According to r²SCAN+rVV10, GaPo (P-6m2) has an energy above the convex hull of 11 meV/atom, a cohesive energy (E$_{coh}$) of 2.98 eV atom⁻¹, an electronic density of states at the Fermi level N(E$_F$) of 0.002 per eV per atom, a γ$_{band}$ of 0.008 mJ/(mol K²), a volumetric mass density of 7.10 g/cm³ and a ΔE$_f$ with SOC of -0.152 eV atom⁻¹.